First-principles data

formula; space group; case; functional; result
MgScRhO4; Imma; (001) surface, ending in half a plane of Mg over Sc2O4 and, on the other side, ending in half a plane of Mg over Rh2O4; DFT-r2SCAN; "mean surface energy γ 1.54 J/m^2; occupied surface-state energy relative to the VBM 0.34 eV; unoccupied surface-state position below the conduction band edge 0.29 eV; tensile surface stress averaged over both faces and all in-plane directions 1.0 N/m"
Li₃Sn; Fm3̄m; -; DFT-PBEsol; bulk modulus K 31 GPa
Y₃Mg₃Cu₂Ag; P6̄2m; -; DFT-r2SCAN; "elastic stiffness C11 85.4 GPa; elastic stiffness C12 45.4 GPa; elastic stiffness C13 56.7 GPa; elastic stiffness C33 74.2 GPa; elastic stiffness C44 35.2 GPa"
Ca₂Zn₆Ge₃; P6̄2m; -; DFT-r2SCAN; product of resistivity and electron mean free path along the least favourable axis 59.6 ×10⁻¹⁶ Ω m²